Zn2CoMn (space group I4/mmm, #139) by r2SCAN + spin-orbit coupling => Co orbital magnetic moment (spin quantization axis along c) 0.047 μ_B, m_orb(Co) for M ∥ a 0.054 μ_B
SnPdV6 (space group Pm-3, #200) by r2SCAN + spin-orbit coupling => V orbital moment for magnetization along [211] -0.017 μ_B
ScHfFeCo (space group F-43m) by r2SCAN + spin-orbit coupling => Fe orbital magnetic moment (spin quantization axis along c) 0.019 μ_B, Co orbital magnetic moment (spin quantization axis along c) 0.048 μ_B, m_orb(Co) for M ∥ a 0.043 μ_B
Zn3Co2Si (space group Fd-3m, #227) by r2SCAN + spin-orbit coupling => m_orb(Co) for M ∥ a 0.020 μ_B
FeMnV6 (space group Pm-3, #200) by r2SCAN + spin-orbit coupling => m_orb(V) for M ∥ a -0.007 μ_B, m_orb(Fe) for M ∥ a 0.034 μ_B
MnK2Br5 (space group I4mm, #107) by r2SCAN + spin-orbit coupling => Mn orbital magnetic moment (spin quantization axis along c) 0.023 μ_B
MnLaBaSe4 (space group Cmcm, #63) by r2SCAN + spin-orbit coupling => orbital magnetic moment of lanthanum with spins along the b axis -0.001 μ_B, La orbital magnetic moment (spin quantization axis along c) -0.004 μ_B
L12 PdNi3 by r2SCAN + spin-orbit coupling => m_orb(Ni) for M ∥ a 0.060 μ_B, m_orb(Pd) for M ∥ a 0.024 μ_B